DFT results

PBEsol run on Mo2Fe (space group P-3m1), at 2.5 GPa finished: lowest optical phonon at the zone centre (negative if imaginary) = 135.9 cm⁻¹
HSE06+D3 run on helium (space group Pm-3n) (remark: doubtful: two programs disagree under rVV10) finished: lowest optical phonon at the zone centre (negative if imaginary) = 34.38 cm⁻¹
PBEsol run on In4Al3As2Sb5 (space group R3m) finished: lowest optical phonon at the zone centre (negative if imaginary) = 22.65 cm⁻¹
SevenNet-0 (machine-learned potential) run on KGeO3 (space group P4mm) finished: lowest optical phonon at the zone centre (negative if imaginary) = 104.4 cm⁻¹
r2SCAN run on TiGaO3 (space group R-3) finished: lowest optical phonon at the zone centre (negative if imaginary) = -551.8 cm⁻¹
MACE-MPA-0 (machine-learned potential) run on MnNi4 (space group Immm) finished: lowest optical phonon at the zone centre (negative if imaginary) = 110.5 cm⁻¹
PBEsol run on SrCu2SiS3Se (space group P1), biaxially strained by +0.8% in the (001) plane finished: lowest optical phonon at the zone centre (negative if imaginary) = 35.69 cm⁻¹, mean electronic relative permittivity = 7.046, long-wavelength refractive index (mean over directions) = 2.654
HSE06+D3 run on vanadium pentafluoride (space group P4/n), at a pressure of 1.5 GPa finished: lowest optical phonon at the zone centre (negative if imaginary) = 63.14 cm⁻¹
rVV10 run on TiSn3Se8 (space group P2/m) finished: lowest optical phonon at the zone centre (negative if imaginary) = -82.20 cm⁻¹
HSE06 run on NbCuSn (space group P63/mmc) finished: lowest optical phonon at the zone centre (negative if imaginary) = 69.13 cm⁻¹
PET-OMat-S (machine-learned potential) run on Al5N3As2 (space group R3m) finished: lowest optical phonon at the zone centre (negative if imaginary) = 21.30 cm⁻¹
CHGNet 0.3.0 (machine-learned potential) run on double perovskite NaLa2TaO6, +1.5% shear, axes [010] and [100] finished: lowest optical phonon at the zone centre (negative if imaginary) = 48.13 cm⁻¹
r2SCAN+D3(BJ) run on C14H14N4O6 (space group P-1), -1.5% [100] uniaxial strain finished: lowest optical phonon at the zone centre (negative if imaginary) = 46.18 cm⁻¹
r2SCAN run on ordered Sn0.125Ge0.125Si0.75 (space group Pmm2), at a pressure of 4 GPa finished: lowest optical phonon at the zone centre (negative if imaginary) = 73.40 cm⁻¹
r2SCAN+D3(BJ) run on Hf3PtSe8 (space group P-3m1), biaxially strained by -0.8% in the (0001) plane finished: lowest optical phonon at the zone centre (negative if imaginary) = 15.30 cm⁻¹
r2SCAN run on Cd5S3SeTe (space group Imm2) finished: lowest optical phonon at the zone centre (negative if imaginary) = 30.18 cm⁻¹, mean lattice thermal conductivity at 300 K = 4.432 W/(m K), mean lattice thermal conductivity at 300 K with a single isotope of each element = 4.507 W/(m K)